Computed values

Crystal; Symmetry; Case; Method; Result
Pd6Au5Sn; Immm; -; DFT (r2SCAN); "ε_2 at 0.5 eV excluding the intraband (Drude) term 49; ε_2 at 0.75 eV excluding the intraband (Drude) term 27; ε_2 at 1 eV excluding the intraband (Drude) term 29; ε_2 at 1.25 eV excluding the intraband (Drude) term 28; ε_2 at 1.5 eV excluding the intraband (Drude) term 26; ε_2 at 2 eV excluding the intraband (Drude) term 16"
Na2CuHgF6; P21/c; -; DFT (r2SCAN); net magnetization 0.1 μB/atom
Cs2K4Zn2O5; C2/m; -; DFT (r2SCAN); "Zn quadrupolar coupling constant C_Q (absolute value) 60.4 MHz; highest nuclear quadrupole resonance frequency of zinc 17.9 MHz"
Co6Ni7Cu; P3m1; Ag atom occupying a Ni lattice site (Ag_Ni) (site 6 of 7), 4.76% Ag; DFT (PBEsol); "length of lattice vector a 2.467 Å; unit-cell parameter c 28.19 Å; average distance from the dopant site to its 12 nearest neighbors 2.519 Å; volume change per atom 1.493 %"